DFT results

With PBEsol, we obtain for LiCo2Si [Fm-3m, #225] a unit cell volume of 157.6 Å³ and a number of atoms in the cell of 16.
With PET-OMAD-S (machine-learned potential), we obtain for SrHg2InBi [C2/m, #12] a unit cell volume of 565.5 Å³ and a number of formula units Z of 4.
With r²SCAN, we obtain for Y4In5 [P6_3/mcm, #193] a unit cell volume (Z = 2) of 478.8 Å³.
With r²SCAN, we obtain for V3Rh2 [I4/mmm] a unit cell volume (Z = 2) of 135.0 Å³.
With r²SCAN, we obtain for HfZrCu2P2 [P-3m1] a unit cell volume of 89.64 Å³ and a number of formula units Z of 1.
Calculations on InAuS3 [Cc, #9] with PET-MAD-S 1.6 (machine-learned potential) yield a unit cell volume of 483.4 Å³ and a number of formula units Z of 4.
With r²SCAN+rVV10, we obtain for Li2TaNbO4 [Amm2, #38] a unit cell volume of 451.7 Å³, a number of formula units Z of 6 and a volume per atom of 9.410 Å³.
With PET-MAD-S 1.6 (machine-learned potential), we obtain for Ta5Au [Cmmm, #65] a unit cell volume (12 atoms) of 213.2 Å³.
Calculations on SrZnSi [Pnma] with MACE-MPA-0 (machine-learned potential) yield a unit cell volume of 268.8 Å³ and a number of atoms in the cell of 12.
With r²SCAN+rVV10, we obtain for SnSe [P6_3/mmc, #194] a unit cell volume of 108.0 Å³ and a number of atoms in the cell of 4.
Calculations on TiZr2Se6 [R-3, #148] with LDA yield a unit cell volume (hexagonal axes, Z = 3) of 610.2 Å³.
With r²SCAN, we obtain for ScHf2ZrC2N2 [Pmma, #51] a unit cell volume of 194.1 Å³ and a number of formula units Z of 2.
Calculations on Rh2Be17 [P-6m2, #187] with PBE yield a unit cell volume (19 atoms) of 162.6 Å³.
With SevenNet-l3i5 (machine-learned potential), we obtain for tetragonal BaTiO3 [P4mm, #99] a unit cell volume (Z = 1) of 67.28 Å³.
With r²SCAN, we obtain for BaIr4Sn6 [I-42m, #121] a unit cell volume (Z = 2) of 490.2 Å³.
Calculations on RbLiLa2Te4 [Cmcm, #63] with r²SCAN+rVV10 yield a unit cell volume of 1162 Å³, a number of formula units Z of 4 and a volume per atom of 36.32 Å³.
With SevenNet-l3i5 (machine-learned potential), we obtain for Sr2ScNbO6 [P4/mmm, #123] a unit cell volume of 137.9 Å³, a number of atoms in the cell of 10 and a volume per atom of 13.79 Å³.
With r²SCAN, we obtain for HfScTa4 [F-43m, #216] a unit cell volume (24 atoms) of 484.6 Å³.
With PBE+U, we obtain for CuGeVO4 [Cmcm, #63] a unit cell volume (28 atoms) of 315.6 Å³ and a volume per atom of 11.27 Å³.
Calculations on In6AlP7 [I-4m2] with PET-MAD-S 1.6 (machine-learned potential) yield a unit cell volume (28 atoms) of 697.4 Å³ and a volume per atom of 24.91 Å³.
Calculations on WMo3S8 [Pmm2, #25] with GFN1-xTB (tight binding) (remark: doubtful: it relaxed to a cell whose proportions differ from the given one's by over 8%) yield a unit cell volume of 210.9 Å³, a number of formula units Z of 1 and a volume per atom of 17.57 Å³.
Calculations on PbSnSe2 [R-3m] with PET-OMAD-S (machine-learned potential) yield a unit cell volume (hexagonal axes) of 328.6 Å³ and a number of atoms in the cell of 12.
With LDA, we obtain for Ca2RuZn6 [P-3m1] a unit cell volume (Z = 1) of 151.4 Å³.
With r²SCAN, we obtain for La2SF4 [P42/mnm] a unit cell volume of 223.7 Å³, a number of formula units Z of 2 and a volume per atom of 15.98 Å³.